DFT results

When ordered GaAs$_{0.4}$Sb$_{0.6}$ in R3m is calculated with vdW-DF, the volume is 29.7 Å³/atom.
When C10H6Cl2N2S2 in P-1 (at 1 GPa) is calculated with DD-RSH-CAM, the calculated smallest direct gap is 4.624 eV.
When In$_{2}$ZnCaN$_{2}$ in Imma is calculated with r²SCAN, the density is 5.968 g/cm³, the mean distance to the nearest neighbour is 2.109 Å, the lattice constant a is 4.917 Å, the lattice constant b is 4.935 Å, the lattice constant c is 16.66 Å and the mean distance from Ca to its 5 nearest neighbours is 2.442 Å.
We ran rigid-ion Morse (force field) on Sc$_{4}$Sr$_{3}$O$_{9}$ in R3 (remark: doubtful) and found that its shear modulus (Hill average) is 61.73 GPa, its Young's modulus (Hill average) is 160.2 GPa, its elastic constant C11 is 228.1 GPa, its elastic constant C12 is 99.65 GPa, its elastic constant C13 is 67.25 GPa and its elastic constant C33 is 260.5 GPa.
We ran r²SCAN on Nb2Ru3Sn2 in R3m (at 300 K) and found that its lattice thermal conductivity is 10 W/(m K), its isotopically pure lattice thermal conductivity is 11 W/(m K), its lattice thermal conductivity in 100 nm grains is 6.2 W/(m K), its lattice thermal diffusivity is 4.6 mm²/s, its isochoric heat capacity is 2.22 MJ/(m³ K) and its heat capacity weighted anharmonic linewidth percent of frequency is 0.48.
When RbSmC$_{2}$O$_{6}$ in C2/c is calculated with r²SCAN, the elastic constant (C44) is 14.2 GPa, the elastic constant (C55) is 23.2 GPa, the elastic constant (C66) is 69.3 GPa, the elastic constant (C15) is 5.6 GPa, the elastic constant (C25) is -4.1 GPa and the elastic constant (C35) is 7.6 GPa.
We ran HSE on TiLa$_{2}$CaO$_{6}$ in R$\bar{3}$ and found that its calculated least direct gap is 5.02 eV and its calculated band gap with spin-orbit coupling is 4.97 eV.
We ran AM05 on LiY$_{2}$Si$_{2}$ in P4/mbm and found that its formation energy is -0.69 eV/atom.
When RhCo$_{2}$YSi$_{2}$ in Imma is calculated with r²SCAN, the states at the Fermi level per eV per atom of its element (Y 4d) is 0.19, the states at the Fermi level per eV per atom of its element (Co 3d) is 0.22, the states at the Fermi level per eV per atom of its element (Rh 4d) is 0.18 and the states at the Fermi level per eV per atom of its element (Si 3p) is 0.072.
We ran r²SCAN+U on Ba4Sn3MoO12 in I4/mmm and found that its electron mass (in the ab plane) is 8.1 m_e and its electron mass (along c) is 23 m_e.
We ran r²SCAN on Ru$_{5}$NbZr$_{2}$B$_{2}$ in P4/mbm and found that its states at the Fermi level per eV per atom of its element (Zr 4d) is 0.22, its states at the Fermi level per eV per atom of its element (Nb 4d) is 0.22, its states at the Fermi level per eV per atom of its element (Ru 4d) is 0.24 and its states at the Fermi level per eV per atom of its element (B 2p) is 0.12.
When Np$_{2}$Na$_{2}$RbO$_{7}$ in I4/mmm is calculated with r²SCAN, the electron density of states mass is 4.5 m_e, the effective density of conduction states at 300 K is 2.4e+20 per cm³, the distance to the next conduction band of its spin is 0.00 eV, the distance to the conduction bottom of the other spin is 0.37 eV, the hole mass is 16 m_e and the hole density of states mass is 21 m_e.
When RuAl2 in I4/mmm is calculated with SCAN (remark: doubtful: it includes the strain energy of another functional's geometry), the formation energy is -0.85 eV/atom.
When ordered ScMg$_{0.5}$Zn$_{1.5}$ in P$\bar{3}$m1 is calculated with r²SCAN, the unscreened plasma energy of free electrons is 3.54 eV, the lowest plasmon is 13.19 eV, the sunlight absorbed by an opaque piece is 42 %, the daylight through a 10 nm film is 28 %, the width of hyperbolic range is 0.00 eV and the mean interband ε2 from 800 to 2500 nm is 37.
We ran r²SCAN on Nb$_{4}$PbO$_{6}$ in P4/mmm and found that its density is 7.88 g/cm³, its energy above competing phases is 135 meV/atom, its cohesive energy is 6.36 eV/atom and its states at Fermi level is 0.21 per eV per atom.
When NbHf$_{3}$C$_{2}$N$_{2}$ in R$\bar{3}$m is calculated with r²SCAN, the states at the Fermi level is 0.28 per eV per atom.
We ran GGA-PBEsol on AlGa$_{6}$La in P4/mmm (remark: doubtful: the k-mesh, or the interpolation on it, may be too coarse) and found that its density of states within about 0.2 eV of the Fermi level is 0.382 states/eV per atom.
We ran HSE on a Co$_\text{Hf}$ center in HfEr$_{2}$S$_{5}$ in Pnma (remark: 4f levels left out) and found that its transition level above valence band (0/-1) is 0.72 eV, its transition level below conduction band (0/-1) is 1.36 eV, its transition level above valence band (-1/-2) is 0.73 eV and its transition level below conduction band (-1/-2) is 1.35 eV.
We ran r²SCAN on AlV$_{3}$Ta$_{2}$ in R$\bar{3}$m and found that its states at the Fermi level per eV per atom of its element (Ta 5d) is 0.73, its states at the Fermi level per eV per atom of its element (V 3d) is 1.15 and its states at the Fermi level per eV per atom of its element (Al 3p) is 0.14.
When CsNaPdBi2 in Cmcm is calculated with r²SCAN+rVV10, the energy above hull is 15 meV/atom, the cohesive energy is 2.73 eV/atom, the density is 6.85 g/cm³ and the formation energy with spin-orbit coupling is -0.435 eV/atom.
We ran r²SCAN + spin-orbit coupling on electrons in Sn$_{2}$Ni$_{2}$NbSc in R3m (remark: The undoped crystal's own electrons and holes change the coefficient by 10 μV/K or more up to 10¹⁹ per cm³ at 600 K and up to 10²⁰ at 900 K, and the second set's often at heavier doping and lower temperature too. Those values hang on the gap, and on giving electrons and holes the same relaxation time. HSE06 gives these bands a gap of 0.60 eV) and found that its Seebeck coefficient at 300 K (doping 1e+18 per cm³) is -624 μV/K, its Seebeck coefficient at 300 K (doping 1e+19 per cm³) is -425 μV/K, its Seebeck coefficient at 300 K (doping 1e+20 per cm³) is -230 μV/K and its Seebeck coefficient at 300 K (doping 1e+21 per cm³) is -70 μV/K.
We ran r²SCAN+rVV10 on BaMgSb2Sn in Cmc21 (T = 300 K) and found that its frequency below which heat is carried in 100 nm grains (50%) is 37 cm-1 and its frequency below which heat is carried in 100 nm grains (90%) is 83 cm-1.
When Cu$_{8}$NiTi$_{3}$ in P$\bar{3}$m1 is calculated with PET-OMat-S (machine-learned potential), the lowest optical phonon at the zone centre (negative if imaginary) is -109.0 cm⁻¹.
We ran HSE on ordered Cs$_{0.5}$K$_{0.5}$MgP in P4mm and found that its calculated smallest direct gap is 2.219 eV.